First-principles data

Formula; Symmetry; System; Functional; Remark; Energy of defect formation with the Fermi level at the gap centre [eV]
SrS2 (strontium disulfide); I4/mcm; F incorporated on the S sublattice, in the growth that favours it most; r²SCAN with HSE06 band edges; further charges may be stable; 1.03
BaCl2·H2O; Pnma; H self-interstitial, in the growth that favours it most; r²SCAN with HSE06 band edges; -; 1.96
zircon (ZrSiO4); -; Cl incorporated on the O sublattice, in the growth that favours it most; r²SCAN with HSE06 band edges; -; 2.11
YBO2Se; Cmc21; vacancy on the B sublattice, in the growth that favours it most; r²SCAN with HSE06 band edges; further charges may be stable; 3.83
monoclinic rubidium tantalate; C2/m; Cl incorporated on the O sublattice, site 4i at 0.33 0 0.91, in the growth that favours it most; r²SCAN with HSE06 band edges; -; -0.02
La3CuGeSe7; P63; La on Cu's site, in the growth that favours it most; r²SCAN+rVV10 with HSE06 band edges; further charges may be stable; 2.39
luzonite-type InGa3P4; -; Ga self-interstitial, in the growth that favours it most; r²SCAN with HSE06 band edges; further charges may be stable; 3.34
CuGeAsS; R3m; antisite As on the S sublattice, in the growth that favours it most; r²SCAN with HSE06 band edges; -; 0.81